crystal; space group; theory; result
GdOI; Pmmn, orthorhombic; r²SCAN+rVV10; "unit cell volume (Z = 2) 165.1 Å³; volume per atom 27.51 Å³"
FePd2Co2Pt4; Cm; PET-OMat-S (machine-learned potential); "unit cell volume (Z = 2) 256.8 Å³; volume per atom 14.27 Å³"
NiGaSn2O6; R3, rhombohedral; r²SCAN; unit cell volume (hexagonal axes, 30 atoms) 342.9 Å³
Mg; Fm-3m, cubic; PET-MAD-S 1.6 (machine-learned potential); "unit cell volume (4 atoms) 91.64 Å³; volume per atom 22.91 Å³"